Calculated properties

Calculations on Bi2MgS4 in R-3m, #166 with r2SCAN+rVV10 yield a nearest neighbours (Mg–S) of 2.66 Å and a nearest neighbours (Bi–S) of 2.70 Å. Calculations on a cubic BP(110)/cubic SrN2O6(110) stack with r2SCAN+rVV10 with HSE06 band edges yield a valence offset (film less substrate) of 4.23 eV and a conduction offset (film less substrate) of 0.403 eV. With Boltzmann equation in r2SCAN+D4, we obtain for α-GaGeTe a share of the lattice thermal conductivity that is tunnelling between modes at 300 K by the Boltzmann equation in r2SCAN of 0.29 %, a mean lattice thermal conductivity at 300 K by the Boltzmann equation in r2SCAN of 14.28 W/(m K), a mean width of the phonons, as a share of their frequency, in r2SCAN with dispersion forces at 300 K of 0.5 %, a lattice thermal conductivity in r2SCAN with dispersion forces at 300 K in the worst direction of 1.699 W/(m K) and a ratio of the best direction's lattice thermal conductivity to the worst's at 300 K by the Boltzmann equation in r2SCAN of 12.11. Calculations on CsNaMg2P2 in P4mm, #99 with PBEsol yield a lowest optical phonon at the zone centre (negative if imaginary) of 69.66 cm⁻¹. Calculations on NbIr in Pmma, #51 with r²SCAN yield a unscreened plasma energy of free electrons of 5.63 eV, a least unscreened plasma energy over polarisations of 4.68 eV, a lowest plasmon of 13.31 eV, a sunlight absorbed by an opaque piece of 36 %, a daylight through a 10 nm film of 17 % and a width of hyperbolic range of 0.00 eV. With HSE06, we obtain for the (110) facet of brannerite-type CuV2O6 in C2/m, #12 (O-terminated, with O and V beneath, from the bulk band edges) a surface ionization energy of 8.41 eV. With r²SCAN, we obtain for La2Ga2Te2SeS in Pm, #6 a density of 6.044 g/cm³, a mean distance to the nearest neighbour of 2.821 Å, a lattice constant a of 6.133 Å, a lattice constant b of 4.370 Å, a lattice constant c of 8.031 Å and a β of the conventional cell of 90.51 °. With r2SCAN+rVV10, we obtain for NdNiBN in P4/nmm, #129 a mean surface energy of the equilibrium shape of 1.51 J/m², a flatness of the equilibrium shape of 1.19, an elongation of the equilibrium shape of 1, a sphericity of the equilibrium shape of 0.88 and a formation energy of a 5 nm particle of -0.953 eV per atom. With r2SCAN+U, we obtain for CuCoAs2O7 in P1 an energy above hull of 34 meV/atom and a density of 4.84 g/cm³. Calculations on Ti3Al2Sn in Cmmm, #65 with r²SCAN yield a computed band gap of 0.00 eV. Calculations on C on O's site in ScO2 in C2/m (site 4i at 0.4 0 0.55) with DD-RSH-CAM yield a transition level above valence band (+2/+1) of 1.51 eV and a transition level below conduction band (+2/+1) of 5.20 eV. With r²SCAN, we obtain for Mn6CN in R-3, #148 an electrons per atom (filled shells, Mn 3d) of 5.6, a band centre from the Fermi level (filled shells, Mn 3d) of -3.07 eV, an electrons per atom (filled shells, C 2p) of 3.7, a band centre from the Fermi level (filled shells, C 2p) of -4.70 eV, an electrons per atom (filled shells, N 2p) of 4.4 and a band centre from the Fermi level (filled shells, N 2p) of -6.17 eV.